| formula | space group | method | result |
|---|---|---|---|
| Mg6SiGe3 | Immm, #71 | DFT-PBEsol | cell volume 782.4 Å³; number of atoms in the cell 40 |
| Ga4Si3O8 | P-1 | DFT-r2SCAN | cell volume 567.3 Å³; number of formula units Z 2; volume per atom 18.91 Å³ |
| Li11Ti24N36 | Cmmm, #65 | DFT-r2SCAN | cell volume 1336 Å³; number of formula units Z 2; volume per atom 9.410 Å³ |
| InGa6ScN8 | P-42m, #111 | DFT-PBE | cell volume (16 atoms) 202.1 Å³ |
| WO2F2 | Cmcm, #63 | DFT (LDA) | cell volume (Z = 4) 243.2 Å³ |
| Ti6Ru2CoNiCu2 | I4mm | DFT-PBEsol | cell volume (24 atoms) 328.2 Å³ |
| In2TeS | Ima2 | DFT-r2SCAN | cell volume 477.0 Å³; number of formula units Z 4; volume per atom 29.81 Å³ |
| YPdGe2 | Cmcm | DFT-r2SCAN | cell volume 309.8 Å³; number of atoms in the cell 16 |
| CsSrTlI6 | P312 | DFT-r2SCAN | cell volume (Z = 1) 489.0 Å³ |
| CsLi5Nb6O12 | P-3 | DFT-r2SCAN | cell volume (Z = 1) 282.2 Å³ |
| Cu | - | DFT-PBE | cell volume 47.93 Å³; number of atoms in the cell 4; volume per atom 11.98 Å³ |
| La4AsTe7 | P-4m2, #115 | r²SCAN+rVV10 | cell volume 370.4 Å³; number of formula units Z 1; volume per atom 30.87 Å³ |